Simulation summary

PBE0 gives Al substituting for Zr complexed with Si substituting for Hf in Hf1 O4 Zr1 [Pc] (an ordered alloy) (remark: the host may rearrange around Al_Zr–Si_Hf(+1); the host may rearrange around Al_Zr–Si_Hf(+2)) a transition level above valence band (+2/+1) of 1.16 eV.